Computed values

At the HISS level, Cu3AlNi2 (space group P3m1) (fixed Ru3AlNi2 cell) shows a density of states within about 0.2 eV of the Fermi level of 0.255 states/eV per atom, a spin polarisation near the Fermi level of -1.95 % and a largest spin moment on one atom of 1.291 μB.